{"compound": "PbB2HfSe6", "space_group": "R-3", "method": "DFT (LDA)", "unit cell volume (hexagonal axes) [Å³]": 715.8, "number of formula units Z": 3}
{"compound": "TiCu2", "space_group": "I4/mmm", "method": "DFT-PBEsol", "unit-cell volume (6 atoms) [Å³]": 77.58}
{"compound": "MoCoPd3P5", "space_group": "P21", "method": "r²SCAN+rVV10", "cell volume (Z = 8) [Å³]": 1141}
{"compound": "ZnSiP2", "space_group": "C2", "method": "DFT-r2SCAN", "unit cell volume (8 atoms) [Å³]": 150.9}
{"compound": "Bi2Mn2O7", "space_group": "Fd-3m", "method": "r²SCAN+U", "volume of the conventional unit cell [Å³]": 1045, "number of formula units Z": 8}
{"compound": "fcc Ag", "method": "DFT-PBEsol", "unit-cell volume (4 atoms) [Å³]": 66.64}
{"compound": "RuIn2", "space_group": "Fddd", "method": "MACE-MPA-0 (machine-learned potential)", "cell volume V (24 atoms) [Å³]": 447.5, "volume per atom [Å³]": 18.65}
{"compound": "MnFePtNi9", "space_group": "P4mm", "method": "DFT-PBEsol", "unit cell volume [Å³]": 132.6, "number of atoms in the cell": 12}
{"compound": "Tl3In2Cl2Br3", "space_group": "Cm", "method": "DFT-PBEsol", "unit-cell volume [Å³]": 667.5, "number of formula units Z": 2}
{"compound": "ScMnOs", "space_group": "Cmcm", "method": "DFT-r2SCAN", "cell volume V (24 atoms) [Å³]": 388.6}
{"compound": "Sr2CoGa3", "space_group": "P6_3/mmc", "method": "DFT-PBE", "volume of the unit cell (Z = 2) [Å³]": 261.1, "volume per atom [Å³]": 21.76}
{"compound": "BaYCuCoO5", "space_group": "P4mm", "method": "r²SCAN+U", "unit cell volume [Å³]": 114.3, "number of atoms in the cell": 9}
{"compound": "ordered Mg0.75Hg0.25Te", "space_group": "P-43m", "method": "DFT-r2SCAN", "cell volume V (8 atoms) [Å³]": 273.6, "volume per atom [Å³]": 34.19}
{"compound": "Si3CGe2", "space_group": "I-4m2", "method": "r²SCAN+rVV10", "cell volume (12 atoms) [Å³]": 203.7, "volume per atom [Å³]": 16.97}
{"compound": "HfZnGa2", "space_group": "P4/mmm", "method": "DFT-r2SCAN", "unit cell volume (4 atoms) [Å³]": 64.50, "volume per atom [Å³]": 16.13}
{"compound": "phenacite-type Ge3N4", "method": "MACE-MPA-0 (machine-learned potential)", "cell volume V [Å³]": 177.3, "number of formula units Z": 2}
{"compound": "Ca3ZrO5", "space_group": "Pnma", "method": "DFT-r2SCAN", "conventional cell volume [Å³]": 507.6, "number of formula units Z": 4, "volume per atom [Å³]": 14.10}
{"compound": "B1 AlN", "method": "DFT-r2SCAN", "volume of the unit cell (8 atoms) [Å³]": 66.25, "volume per atom [Å³]": 8.281}
{"compound": "Sc2SeTe2", "space_group": "R-3m", "method": "DFT (LDA)", "cell volume V (hexagonal axes, 15 atoms) [Å³]": 374.1}
{"compound": "Mg3BN3", "space_group": "P4/mmm", "method": "DFT-PBEsol", "unit cell volume [Å³]": 74.51, "number of atoms in the cell": 7, "volume per atom [Å³]": 10.64}
{"compound": "B20 NiSi", "space_group": "P2_13", "method": "HSEsol", "cell volume [Å³]": 86.92, "number of formula units Z": 4}
{"compound": "hcp Co", "space_group": "P63/mmc", "method": "EAM (force field)", "unit cell volume [Å³]": 22.28, "number of atoms in the cell": 2, "volume per atom [Å³]": 11.14}
{"compound": "CrIr2Pt", "space_group": "P4/mmm", "method": "DFT-r2SCAN", "unit cell volume [Å³]": 56.24, "number of formula units Z": 1, "volume per atom [Å³]": 14.06}
{"compound": "Hf3Zr2S9Te", "space_group": "Cm", "method": "rVV10", "unit-cell volume [Å³]": 722.1, "number of atoms in the cell": 30, "volume per atom [Å³]": 24.07}